First-principles data

When Sc2GaN3 (Imm2) is calculated with PET-MAD, harmonic, at constant volume, on a structure that the potential relaxed and DFT didn't, the harmonic vibrational heat capacity at T = 298 K using a machine-learning force field (MLFF) is 111.0 J/(mol K).